When BiSb2 in Cm is calculated with r2SCAN+rVV10, the calculated fundamental gap including spin–orbit effects is 0.00 eV.
We ran HSE06 on CaPtAu2 in P4/mmm and found that its calculated fundamental gap including spin–orbit effects is 0.00 eV.
We ran r2SCAN on Ba2MgAu in Amm2 and found that its calculated fundamental gap including spin–orbit effects is 0.00 eV.
When Y6Pt5Cu in Immm is calculated with r2SCAN, the calculated fundamental gap including spin–orbit effects is 0.00 eV.
We ran r2SCAN on tetragonal Ca2Pt4InGe3 in No. 115 and found that its calculated fundamental gap including spin–orbit effects is 0.00 eV.
When tetragonal TiGeTe in No. 129 is calculated with HSE06, the calculated fundamental gap including spin–orbit effects is 0.00 eV.
When Mg6RhPt2 in P-3m1 is calculated with r2SCAN, the calculated fundamental gap including spin–orbit effects is 0.00 eV.